Calculated properties

| Crystal | Symmetry | Functional | Result |
|---|---|---|---|
| Sc4SeSTe4 | Pm | r2SCAN+D3(BJ) | cell volume V 278.3 Å³; number of formula units Z 1 |
| AuGeHfSi | P4/nmm | DFT (r2SCAN) | conventional cell volume 138.3 Å³; number of formula units Z 2; volume per atom 17.29 Å³ |